Computed values

With PBEsol, we obtain for HfSiO4 [#216] a unit-cell volume of 547.7 Å³, a number of formula units Z of 4 and a volume per atom of 22.82 Å³.

With optPBE-vdW, we obtain for Sc2RhZn [#225] a unit-cell volume of 284.9 Å³, a number of atoms in the cell of 16 and a volume per atom of 17.80 Å³.

With r²SCAN+rVV10, we obtain for ZrTeS4 [C2/m] a unit-cell volume (12 atoms) of 286.2 Å³.

Calculations on CrPt4CuGa2 [#123] with r2SCAN yield a unit-cell volume of 114.5 Å³ and a number of atoms in the cell of 8.